Calculated properties

MnPd₄Pt₄ (I4/mmm, No. 139) was studied in DFT (r2SCAN), where its interband ε2 (0.5 eV) equals 107, its interband ε2 (0.75 eV) equals 67, its interband ε2 (1 eV) equals 47, its interband ε2 (1.25 eV) equals 37, its interband ε2 (1.5 eV) equals 29 and its interband ε2 (2 eV) equals 21.
Within r2SCAN+rVV10, HgCdS₂ (I4̄2d, No. 122) (T/K = 300) is found to have a cubic forces at classical thermal displacements percent of harmonic of 26, a four phonon percent of heat carrying phonons scattering of 40 and a tunnelling percent of conductivity of 21.
Within DFT (r2SCAN), YZr2Cu6 (P6/mmm) is found to have an electrons per atom (filled shells, Y 4d) of 2.5, a band centre from the Fermi level (filled shells, Y 4d) of -2.38 eV, an electrons per atom (filled shells, Zr 4d) of 3.3, a band centre from the Fermi level (filled shells, Zr 4d) of -2.15 eV, an electrons per atom (filled shells, Cu 3d) of 9.7 and a band centre from the Fermi level (filled shells, Cu 3d) of -3.27 eV.
N-type conduction in SrZn₂Sb₂ (P3̄m1, No. 164) was studied in r2SCAN with spin–orbit coupling (remark: The undoped crystal's own electrons and holes change the coefficient by 10 μV/K or more up to 10¹⁹ per cm³ at 300 K, up to 10¹⁹ at 600 K and up to 10²⁰ at 900 K, and the second set's often at heavier doping and lower temperature too. Those values hang on the overlap, and on giving electrons and holes the same relaxation time. r2SCAN can close a real gap. HSE06 gives these bands a gap of 0.13 eV), where its highest power factor over relaxation time (300 K) equals 6.9 ×10¹⁰ W/(m K² s), its highest power factor over relaxation time (600 K) equals 25 ×10¹⁰ W/(m K² s) and its highest power factor over relaxation time (900 K) equals 49 ×10¹⁰ W/(m K² s).
Within r2SCAN with HSE06 band edges, ZrRu on BeTe(110) (remark: this method failed its lab check) is found to have an electron barrier of 1.33 eV and a hole barrier of 1.07 eV.
Within r2SCAN+rVV10, CrAt₃ (R3̄, No. 148) is found to have an energy above hull of 0.0 meV/atom, a density of 7.63 g/cm³ and a formation energy with spin-orbit coupling of -0.309 eV/atom.
Within DFT (r2SCAN), Sr2P4O12·6H2O (P-1) is found to have an energy above hull of 25 meV/atom, a cohesive energy of 4.57 eV/atom and a density of 2.64 g/cm³.
Within DFT (r2SCAN), BaPdPt₂Ga₄ (R3̄m, No. 166) is found to have a mean Bader basin volume (Ba) of 28.6 Å³, a mean Bader basin volume (Pd) of 15.9 Å³, a mean Bader basin volume (Pt) of 24.0 Å³ and a mean Bader basin volume (Ga) of 16.1 Å³.
Within r2SCAN+rVV10 with HSE06 band edges, 1L-PdS₂/1L-MoSeTe (remark: this method failed a lab check: barrier for holes) is found to have a hole barrier from the lower sheet into the upper of 1.16 eV.
Within DFT (r2SCAN), Sr₆Pd₂Zn (P3̄1m, No. 162) is found to have a width of hyperbolic range of 0.00 eV and a mean interband ε2 from 800 to 2500 nm of 33.
CaRhGeSi₂ (I4mm, No. 107) was studied in DFT (r2SCAN), where its mean Bader basin volume (Ca) equals 13.3 Å³, its mean Bader basin volume (Rh) equals 22.9 Å³, its mean Bader basin volume (Ge) equals 20.9 Å³ and its mean Bader basin volume (Si) equals 15.9 Å³.
Pb₂(Se₂)(SeH)₂ (P1, No. 1) was studied in r2SCAN+rVV10, where its nearest neighbours (H–Se) equals 1.47 Å, its nearest neighbours (Se–Se) equals 2.38 Å and its nearest neighbours (Pb–Se) equals 2.87 Å.
Within DFT (r2SCAN), Ti4GaC2Sb (P-6m2) (remark: metallic, and in good metals electrons carry most of the heat) is found to have a bulk over shear modulus of 1.52, a longitudinal sound speed of 6.82 km/s, a transverse sound speed of 4.04 km/s, a mean sound speed of 4.48 km/s, a Debye temperature of 549 K and a minimum lattice thermal conductivity of 1.4 W/(m K).
Within r2SCAN+rVV10, I4₁md NbAs(001) on top of I4/mcm CuAl₂(110) is found to have a shortest distance across of 2.59 Å.
orthorhombic BaF2 (Pnma) was studied in hybrid DFT (HSE06), where its theoretical band gap equals 9.15 eV. In experiments on BaF2 (Fm-3m), the band gap is 10.6 eV.
Within DFT (r2SCAN), Cs₄SnO₄ (C2/c, No. 15) is found to have a formation energy of -1.62 eV/atom.